DFT results

py-sc-fermi, on r2SCAN's energies with HSE06's band edges gives Sn₂ZnBeAs₄ (I4̄) (put: In, on: Sn, density: saturated, kelvin: 300, level: hse06-edges) (remark: or more) a log10 of the dissolved acceptor concentration in cm⁻³ of 20.7.
DFT-r2SCAN gives a RuYO₄(001) slab (P2₁/c) (terminated by O over Y) a tensile surface stress τ averaged over in-plane directions of 0.9 N/m.
DFT-r2SCAN gives SrRu2O4 (I41md) a magnetization M of 0.00 Bohr magnetons per atom.
r2SCAN+rVV10 gives PbZrO₃(001) (Pbam) on a ZnTe(100) (F4̄3m) substrate a work of separation W_sep of 1.01 J m⁻², a minimum atom–atom distance between film and substrate of 1.91 Å and an interface dipole (ID) of -1.00 eV.
r2SCAN+rVV10 gives amorphous (In₂O₃)₀.₃₉₆(SnO₂)₀.₅₀₇(Ga₂O₃)₀.₀₉₇ (remark: a learned potential made the glass; this method failed its lab check; its conductivities tend to be low) a k_AF (T = 100 K) of 0.433 W/mK, a k_AF (T = 150 K) of 0.571 W/mK, a k_AF (T = 200 K) of 0.668 W/mK, a k_AF (T = 250 K) of 0.736 W/mK, a k_AF (T = 400 K) of 0.841 W/mK and a k_AF (T = 500 K) of 0.872 W/mK.
r2SCAN+U predicts that Co2FeF8 (Fmm2) (remark: has imaginary modes; without LO-TO splitting) has a top zone-centre optical mode of 572 cm-1.
DFT-r2SCAN predicts that YZr2B6 (P6/mmm) has an enthalpy of formation of -0.90 eV/atom.
r2SCAN+U+rVV10 shifted to the HSE06 gap predicts that Sn₂MnI₆ (P3̄1m) has an ordinary refractive index at 589 nm of 2.78 and a real part of the refractive index for E ∥ c at 589 nm of 2.61.
DFT-PBEsol predicts that a neutral Cu interstitial in Bi2Se3 (P-1) (30-atom cell) has a theoretical width of the largest electronic gap close to E_F of 0.636 eV and a theoretical energy of the lowest unoccupied state relative to the highest occupied state of 0.000 eV. In the lab, undoped Bi2Se3 (rhombohedral, R-3m) shows a band gap of 0.3 eV (single crystal).
DFT (LDA) predicts that cubic LaAlO3 (Pm-3m) (remark: doubtful) has a harmonic mean of the directional hole effective masses of 0.883 mₑ.
r2SCAN+rVV10 gives Ba₃Ge₂As₄ (C2/c) a VBM-referenced center of mass of the occupied As 4s partial DOS of -9.67 eV, a 4p orbital population per As atom (occupied states) of 4.3 and a VBM-referenced center of mass of the occupied As 4p partial DOS of -1.51 eV.
r2SCAN with HSE06 band edges gives β-Ga₂O₃(001) covered by LaPd₃ (remark: this method failed its lab check) an electron injection barrier of 0.37 eV and a hole injection barrier of 3.82 eV.
DFT-HSE06 gives SnFeSbO₆ (P4₂nm) an optical dielectric constant of 4.35, a refr. index of 2.09, a birefringence Δn of 0.117, an optical reflectivity at photon energies below E_g of 0.124 and a high-frequency polarizability α_∞ of 13.0 Å³ per formula unit.
r2SCAN+rVV10 shifted to the HSE06 gap predicts that Bi₂PmK₃Se₆ (C2/m) has a refractive index along c* at a wavelength of 589 nm of 2.77, a refractive index n along [010] at λ = 589 nm of 3.17 and a refractive index along the a axis at 589 nm of 3.17.
r2SCAN+rVV10 gives SnF₄ (I4/mmm) a one-dimensional r.m.s. amplitude of vibration of tin atoms at 0 K of 0.033 Å and a one-dimensional r.m.s. amplitude of vibration of fluorine atoms at 0 K of 0.066 Å.
r2SCAN with spin–orbit coupling gives CB electrons in TeF₄ (P2₁2₁2₁) a 600 K Seebeck coefficient when doped to 1e+18 carriers per cubic centimeter of -722 μV K⁻¹, a 600 K Seebeck coefficient when doped to 1e+19 carriers per cubic centimeter of -523 μV K⁻¹, a 600 K Seebeck coefficient when doped to 1e+20 carriers per cubic centimeter of -328 μV K⁻¹ and a 600 K Seebeck coefficient when doped to 1e+21 carriers per cubic centimeter of -146 μV K⁻¹.